Computed values

According to HSE06 hybrid DFT, interstitial H next to interstitial H in alpha-quartz SiO2 (P3221) (remark: H_i–H_i(+2) is lower with its parts further apart) has an association energy (positive if bound) for (H_{i}-H_{i})^2+ from H_{i}^1+ + H_{i}^1+ of -1.15 eV.

According to r2SCAN+rVV10, PaBrCl3 (C2/m) has an avg. Bader charge (Pa) of 2.48 e, an avg. Bader charge (Br) of -0.57 e and an avg. Bader charge (Cl) of -0.64 e.

At the MACE-MPA-0 (machine-learned potential) level, Ni3In2Ge (P6/mmm) shows a lowest optical phonon frequency at Γ (imaginary shown as negative) of 62.35 1/cm.

At the HSE06 + SOC level, Ga4YLi (P-6m2, No. 187) shows an intrinsic electrical conductivity divided by the relaxation time at 300 K of 72 ×10¹⁸ per Ω m s, an intrinsic electrical conductivity divided by the relaxation time at 600 K of 75 ×10¹⁸ per Ω m s and an intrinsic electrical conductivity divided by the relaxation time at 900 K of 79 ×10¹⁸ per Ω m s.